Compound & Symmetry & System & Method & Fractional four-phonon scattering rate Γ_4/Γ_tot of heat-carrying phonons at room temperature from the HSE06 Boltzmann transport equation (BTE) [%] & Phonon mean free path at 50% cumulative lattice thermal conductivity at room temperature (BTE, HSE06) [nm] \\
\hline
Hg5Tl2Te8 & I-4m2 & temperature: 300 & DFT-HSE06 & 31.6 & 53.0 \\